r2SCAN+rVV10 predicts that Co2 Nb1 Te6 in P-3m1 (remark: the magnetic order is undecided) has a net moment per formula unit of 0.02 μB.
LDA predicts that Cu1 Ti1 in Pmma has a net moment per formula unit of 0.00 μB.
r²SCAN gives Be1 Ga1 Ni2 in Fm-3m a net moment per formula unit of 0.00 μB.
r²SCAN gives Au4 Se3 Tl2 in Pmmn a net moment per formula unit of 0.00 μB.
GGA-PBEsol predicts that Ag1 Co8 in I4/mmm (remark: another spin order may be lower) has a net moment per formula unit of 12.76 μB.
r2SCAN+rVV10 predicts that Ca2 Sn1 Sr1 Te4 in P4/mmm has a net moment per formula unit of 0.00 μB.
r²SCAN gives O13 Th2 V4 in I4/mmm (remark: the magnetic order is undecided) a net moment per formula unit of 1.77 μB.
WC predicts that Co1 Mn1 S1 in F-43m (remark: another spin order may be lower) has a net moment per formula unit of 4.00 μB.
HSE06 predicts that Ba3Sc4O9 in R-3 has a net moment per formula unit of 0.00 μB.
r²SCAN predicts that La9Si6O26 in P3 (remark: the magnetic order is undecided) has a net moment per formula unit of 1.00 μB.
r2SCAN+rVV10 predicts that MoReON3H2 in Pm has a net moment per formula unit of 0.00 μB.
LDA gives Al1 Fe1 H6 in R-3 (remark: another spin order may be lower) a net moment per formula unit of 1.00 μB.
r2SCAN+U gives Mg2 O6 Ta1 Ti1 in P1 (remark: the magnetic order is undecided) a net moment per formula unit of 1.0 μB.
r²SCAN predicts that O3 Sn5 V1 in P2_1 has a net moment per formula unit of 0.00 μB.
optB86b-vdW gives Ho1 In2 O6 Sm1 in Amm2 (remark: 4f moments left out) a net moment per formula unit of 0.00 μB.
r2SCAN+U predicts that H2 Mn1 O3 in Cc has a net moment per formula unit of 0.00 μB.
GGA-PBEsol gives As1 Cu1 Eu1 in P4/nmm (remark: another spin order may be lower) a net moment per formula unit of 7.01 μB.
GGA-PBE gives Pb2BiVO6 in P4/mmm (remark: not the ground state) a net moment per formula unit of 0.84 μB.
r²SCAN gives Hf2 Mo1 O8 Ti1 in P-4m2 (remark: another spin order may be lower) a net moment per formula unit of 1.98 μB.
rev-vdW-DF2 predicts that Br5 La1 Tl2 in Pnma has a net moment per formula unit of 0.00 μB.
r²SCAN gives Cr1 Li2 O4 in Pmn2_1 a net moment per formula unit of 0.00 μB.
r²SCAN predicts that Hf1 O7 V2 in R-3m has a net moment per formula unit of 0.00 μB.
LDA gives Cr1 Ni1 Sn1 in F-43m (remark: not the ground state) a net moment per formula unit of 2.01 μB.
r²SCAN gives Fe2 Pd1 Sc6 in Immm a net moment per formula unit of 0.00 μB.